With r²SCAN + SOC, we obtain for SbB3O6 (C2, #5) a spin-orbit-induced spin splitting in the valence band of 10 meV, a spin-splitting parameter α of the valence band of 0.12 eV Å, a conduction-band spin splitting Δ_c of 17 meV and a conduction-band spin-splitting coefficient α of 0.22 eV Å.
Calculations on C16H14Br2N2O2 (P2_1/c, #14) with r²SCAN + SOC yield a spin-orbit-induced spin splitting in the valence band of 0.00 meV, a spin-splitting parameter α of the valence band of 0.00 eV Å, a conduction-band spin splitting Δ_c of 0.00 meV and a conduction-band spin-splitting coefficient α of 0.00 eV Å.
Calculations on C7H6O4S (P2_1/c, #14) with r²SCAN + SOC yield a spin-orbit-induced spin splitting in the valence band of 0.00 meV, a spin-splitting parameter α of the valence band of 0.00 eV Å, a conduction-band spin splitting Δ_c of 0.00 meV and a conduction-band spin-splitting coefficient α of 0.00 eV Å.
Calculations on C22H30MgN4O12 (P-1) with r²SCAN + SOC yield a spin-orbit-induced spin splitting in the valence band of 0.00 meV, a spin-splitting parameter α of the valence band of 0.00 eV Å, a conduction-band spin splitting Δ_c of 0.00 meV and a conduction-band spin-splitting coefficient α of 0.00 eV Å.
With r²SCAN + SOC, we obtain for Bi2ZnF8 (bismuth zinc fluoride) (C2/m, #12) a spin-orbit-induced spin splitting in the valence band of 0.00 meV, a spin-splitting parameter α of the valence band of 0.00 eV Å, a conduction-band spin splitting Δ_c of 0.00 meV and a conduction-band spin-splitting coefficient α of 0.00 eV Å.
With r²SCAN + SOC, we obtain for Sr4Bi2O (strontium bismuth oxide) (P2_1/m, #11) a spin-orbit-induced spin splitting in the valence band of 0.00 meV, a spin-splitting parameter α of the valence band of 0.00 eV Å, a conduction-band spin splitting Δ_c of 0.00 meV and a conduction-band spin-splitting coefficient α of 0.00 eV Å.
With r²SCAN + SOC, we obtain for zinkosite (zinc sulfate) a spin-orbit-induced spin splitting in the valence band of 0.00 meV, a spin-splitting parameter α of the valence band of 0.00 eV Å, a conduction-band spin splitting Δ_c of 0.00 meV and a conduction-band spin-splitting coefficient α of 0.00 eV Å.
Calculations on RbSbTe2 (R-3m, #166) with r²SCAN + SOC yield a spin-orbit-induced spin splitting in the valence band of 0.00 meV, a spin-splitting parameter α of the valence band of 0.00 eV Å, a conduction-band spin splitting Δ_c of 0.00 meV and a conduction-band spin-splitting coefficient α of 0.00 eV Å.